Calculated properties

According to r2SCAN, cubic Ni4Si7C [P-43m] has a Ni d-band centre (occupied states only) of -3.75 eV.